We ran PBEsol on BaSr2FeO5 in Immm (remark: doubtful) and found that its unit cell volume is 254.1 Å³ and its number of formula units Z is 2.

When AlGeP in Cm is calculated with r2SCAN, the unit cell volume (12 atoms) is 256.5 Å³.

When ordered Ta₁.₅Nb₀.₅Co in Fmm2 is calculated with PBEsol, the unit-cell volume (24 atoms) is 361.6 Å³.

When Cu₃GeS₄ in I4̄2m is calculated with r2SCAN, the volume of the conventional unit cell (Z = 2) is 287.8 Å³ and the volume per atom is 17.99 Å³.

When AlIn₃AsSb₃ in R3m is calculated with r2SCAN, the unit-cell volume (hexagonal axes) is 765.1 Å³ and the number of formula units Z is 3.

We ran PET-OMat-S (machine-learned potential) on Ag₃AuS₂ in R3̄m and found that its volume of the unit cell (hexagonal axes) is 475.3 Å³ and its number of formula units Z is 3.

When La₅Ir₂ in C2/c is calculated with PBE, the conventional cell volume is 859.6 Å³ and the number of atoms in the cell is 28.

When C₅H₈N₂O in P1̄ is calculated with r²SCAN+rVV10, the unit cell volume is 273.6 Å³ and the number of atoms in the cell is 32.

When NaH₂Cl in P6₃/mmc is calculated with r2SCAN, the unit-cell volume is 118.7 Å³, the number of atoms in the cell is 8 and the volume per atom is 14.84 Å³.

We ran r²SCAN+rVV10 on SbAs₇S₆ in Pm and found that its unit-cell volume is 381.9 Å³, its number of formula units Z is 1 and its volume per atom is 27.28 Å³.

We ran HSE06 on KCdCrBr₆ in P312 and found that its unit-cell volume (Z = 1) is 302.5 Å³.

We ran r²SCAN+rVV10 on In2SbTe5 in P1 and found that its conventional cell volume is 1704 Å³, its number of formula units Z is 6 and its volume per atom is 35.50 Å³.